DFT results

| Formula | Space group | Case | Functional | Remark | Result |
|---|---|---|---|---|---|
| Ge2SnF8 | C2/m, no. 12 | O_F defect (site 3 of 3), sublattice concentration 1/24 | DFT-LDA | doubtful: it includes the strain energy of another functional's geometry | substitution energy 2.32 eV |
| HoBi2O4Br | P4/mmm, no. 123 | - | HSE06 hybrid DFT | 4f levels left out | computed band gap 2.32 eV |
| Mg5Ni6Si | Immm, no. 71 | - | r2SCAN meta-GGA | - | absorption cross section per unit volume of a small sphere in water from 400 to 700 nm 23 μm²/μm³; absorption cross section per unit volume of a small sphere in water from 700 to 1350 nm 6.6 μm²/μm³ |
| K2TlNi3F12 | R-3m | - | r2SCAN+U | - | V_zz at the K nucleus -0.24 ×10²¹ V/m²; EFG asymmetry (K) 0.00; magnitude of the K quadrupole coupling constant 0.347 MHz; max. NQR freq. (K) 0.173 MHz; EFG asymmetry (Tl) 0.00 |
| Zr3MnRh2 | P4/mmm, no. 123 | - | r2SCAN meta-GGA | - | bulk modulus 131 GPa |
| LiCaUF8 | I-4, no. 82 | (112) slab, F termination above F and F, from the bulk band edges | r2SCAN+U | - | surface EA 6.55 eV |
| GdAcV2O8 | I-4m2, no. 119 | - | HSE06 hybrid DFT | - | computed band gap 4.47 eV |
| MgPt5Sb | P4/mmm | - | r2SCAN meta-GGA | - | average volume of magnesium atoms by Bader partitioning 5.0 Å³; average volume of platinum atoms by Bader partitioning 19.4 Å³; average volume of antimony atoms by Bader partitioning 16.7 Å³ |
| Be2ZnAs2 | P3m1, no. 156 | - | N12-SX | - | computed band gap 0.00 eV |
| NbCo2Ir | Cmcm, no. 63 | - | r2SCAN meta-GGA | - | G-modulus 120 GPa; tensile modulus 303 GPa; lateral contraction ratio ν 0.27; density ρ 12.7 g/cm^3; bulk modulus −V(∂P/∂V) 218 GPa; universal elastic anisotropy index 0.14 |
| Sn2Ge2STe3 | P-1 | - | r2SCAN meta-GGA | - | volume per atom 27.9 A^3/atom |
| InGaS2 | P21/m | - | DFT (PBEsol) | without LO-TO splitting | highest phonon wavenumber at q = 0 (without LO–TO splitting) 414 cm^-1 |
| amorphous Zr60Sr40 oxide | - | - | r2SCAN+rVV10 | a learned potential made the glass | minimum thermal conductivity κ_min at room temperature from the Cahill model 0.88 W/mK; κ_min (Cahill-Pohl, high-T limit) 0.98 W/mK; longitudinal sound speed c_L 5.20 km/s; transverse speed of sound 2.71 km/s |
| amorphous Si57H26N17 at 2.243 g/cm³ | - | - | r2SCAN+rVV10 | a learned potential made the glass; this method failed its lab check; its conductivities tend to be low | κ_AF at room temperature 0.634 W/mK; thermal diffusivity coefficient at room temperature 0.350 mm²/s |
| chalcopyrite ZnGeSb2 | - | - | r2SCAN+rVV10 | - | VB1–VB2 splitting 0.00 eV |
| BiGaSbO6 | P-31c, no. 163 | antimony-121 Mössbauer spectra | r2SCAN meta-GGA | - | Sb Mössbauer isomer shift with respect to InSb 7.88 mm/s; Sb quadrupole coupling constant -2.13 mm/s; V_zz at the Sb nucleus 4.86 ×10²¹ V/m²; EFG asymmetry (Sb) 0.00 |